First-principles data

When the (10-12) face of trigonal ZrCe2N3 (P-3m1, no. 164) is calculated with r2SCAN, the molecular N2 adsorption energy (DFT, r2SCAN) is -0.60 eV.